Calculated properties

Compound  Symmetry  Method  Remark  Result
monoclinic K2AuCuSe2  C2/m  DFT-LDA  -  unit cell volume 339.9 Å³; number of atoms in the cell 12
cubic Sb4Si3O12  I-43d  DFT-LDA  -  unit cell volume (Z = 4) 1030 Å³; volume per atom 13.56 Å³
rock-salt HfN  Fm-3m  DFT (PBE)  -  unit cell volume (8 atoms) 92.56 Å³; volume per atom 11.57 Å³
tetragonal RbTaO3  P4mm  DFT (r2SCAN)  -  unit cell volume (5 atoms) 81.10 Å³
monoclinic CdSn2IBr5  Cm  rVV10  -  unit cell volume 611.8 Å³; number of formula units Z 2; volume per atom 33.99 Å³
cubic LiSrLaTeO6  F-43m  DFT (r2SCAN)  -  unit cell volume (Z = 4) 486.8 Å³
trigonal MgBr2  P-3m1  r2SCAN+D4  -  unit cell volume 80.79 Å³; number of atoms in the cell 3
orthorhombic EuPtGa3  Fmm2  MACE-MPA-0 (machine-learned potential)  -  unit cell volume 408.2 Å³; number of formula units Z 4; volume per atom 20.41 Å³
triclinic Ti6O7  P-1  r2SCAN+U  -  unit cell volume 142.7 Å³; number of formula units Z 1
tetragonal RuNi2Ga  P4/mmm  DFT (r2SCAN)  doubtful  unit cell volume 48.85 Å³; number of atoms in the cell 4
monoclinic Si5GeN8  Pm  PET-OMat-S (machine-learned potential)  -  unit cell volume 153.2 Å³; number of formula units Z 1; volume per atom 10.95 Å³
tetragonal SnGeO4  I-4m2  DFT (PBE)  -  unit cell volume 149.9 Å³; number of formula units Z 2; volume per atom 12.49 Å³
NiAs-type TiSb  P6_3/mmc  DFT-LDA  -  unit cell volume 83.32 Å³; number of formula units Z 2
orthorhombic Fe7Pd6  Pbam  DFT (r2SCAN)  -  unit cell volume (26 atoms) 351.5 Å³
trigonal Cs2AgCrCl6  P-3m1  DFT-LDA  -  unit cell volume (10 atoms) 256.1 Å³
hexagonal YHf3N4  P6_3/mmc  BEEF-vdW  -  unit cell volume 197.7 Å³; number of atoms in the cell 16; volume per atom 12.35 Å³
GaAlO3  Pna21  DFT (r2SCAN)  -  unit cell volume 384.4 Å³; number of formula units Z 8
monoclinic ZrTi2PdSi4  Pm  DFT (PBEsol)  -  unit cell volume 121.4 Å³; number of atoms in the cell 8
Cd3TeS2  Cc  r2SCAN+rVV10  -  unit cell volume (24 atoms) 669.1 Å³; volume per atom 27.88 Å³
tetragonal ScCu4As2  P4_2/mnm  MACE-MPA-0 (machine-learned potential)  -  unit cell volume (Z = 2) 209.0 Å³
ScInTeSe  R3m  r2SCAN+rVV10  -  unit cell volume (hexagonal axes, Z = 3) 331.2 Å³
orthorhombic Pb2OBr2  Ibam  r2SCAN+rVV10  -  unit cell volume (20 atoms) 550.8 Å³; volume per atom 27.54 Å³
cubic Ta2CrRu  Fm-3m  rMS-RPBEl  -  unit cell volume 241.7 Å³; number of atoms in the cell 16; volume per atom 15.10 Å³
cubic Fe12GaN4  Im-3  DFT (r2SCAN)  -  unit cell volume (34 atoms) 371.3 Å³
Cu5SnP  P4/mmm  DFT (r2SCAN)  -  unit cell volume 96.74 Å³; number of atoms in the cell 7
zincblende SnGe  -  LAK  -  unit cell volume (8 atoms) 245.4 Å³
cubic MgScPtCu  F-43m  r2SCAN+rVV10  -  unit cell volume 259.2 Å³; number of atoms in the cell 16
SrAlPt2Sn  I-4m2  DFT-LDA  -  unit cell volume 208.1 Å³; number of formula units Z 2
cubic WGaCl6  F-43m  PET-MAD-S 1.6 (machine-learned potential)  -  unit cell volume (32 atoms) 889.6 Å³
rhombohedral Zr2AgGa3  R-3m  PET-OMat-S (machine-learned potential)  -  unit cell volume (hexagonal axes) 321.4 Å³; number of formula units Z 3
monoclinic MoOCl2  C2/m  PBE0  -  unit cell volume 357.4 Å³; number of formula units Z 4; volume per atom 22.34 Å³
Hf2ZrGa  Pmm2  PET-OMat-S (machine-learned potential)  -  unit cell volume (Z = 1) 83.22 Å³